Calculations on orthorhombic La$_{8}$CoNiIr$_{2}$ (Cmmm) with DFT (r2SCAN) yield a unit-cell volume (24 atoms) of 786.0 Å³ and a volume per atom of 32.75 Å³.
Calculations on rhombohedral zinc metasilicate (R32) with rigid-ion Morse (force field) yield a unit-cell volume (hexagonal axes, Z = 6) of 268.6 Å³.
With DFT-PBEsol, we obtain for Hf2WAg (P4/mmm) a unit-cell volume of 74.33 Å³ and a number of atoms in the cell of 4.
Calculations on hexagonal RbNbTe$_{2}$ (P$\bar{6}$m2) with PET-OMat-S (machine-learned potential) yield a unit-cell volume of 120.9 Å³ and a number of atoms in the cell of 4.
Calculations on hexagonal TaSiC$_{2}$ (P$\bar{6}$m2) with DFT (r2SCAN) yield a unit-cell volume of 47.16 Å³, a number of atoms in the cell of 4 and a volume per atom of 11.79 Å³.
With DFT-PBE, we obtain for cubic Li$_{6}$NBr$_{3}$ (Fm$\bar{3}$m) a unit-cell volume of 731.4 Å³, a number of atoms in the cell of 40 and a volume per atom of 18.28 Å³.
With rigid-ion Morse (force field), we obtain for monoclinic ordered Sn$_{0.75}$Ge$_{0.25}$O$_{2}$ (P2) a unit-cell volume of 134.2 Å³, a number of atoms in the cell of 12 and a volume per atom of 11.19 Å³.
Calculations on rhombohedral SrNiCuGa (R3m) with BEEF-vdW yield a unit-cell volume (hexagonal axes, 12 atoms) of 250.2 Å³.
With r2SCAN+rVV10, we obtain for PbTaO4 (C2/c) a unit-cell volume (48 atoms) of 625.0 Å³ and a volume per atom of 13.02 Å³.
Calculations on hexagonal Mo$_{3}$Co$_{3}$Ge$_{2}$Si (P$\bar{6}$) with DFT-PBEsol yield a unit-cell volume of 116.0 Å³, a number of formula units Z of 1 and a volume per atom of 12.89 Å³.
Calculations on h-scandium nitride with PET-OMAD-S (machine-learned potential) yield a unit-cell volume of 52.55 Å³, a number of formula units Z of 2 and a volume per atom of 13.14 Å³.
Calculations on tetragonal BBiO$_{4}$ (I$\bar{4}$) with PET-OMat-S (machine-learned potential) yield a unit-cell volume (12 atoms) of 175.9 Å³.